r2SCAN run on NaGeTcO5 (space group C2/c) finished: hull distance = 44 meV atom⁻¹, cohesive energy per atom = 4.95 eV per atom, DOS at EF = 0.06 per eV per atom, bare linear specific-heat coefficient γb = 1.20 mJ/(mol K²), density = 4.65 g/cm³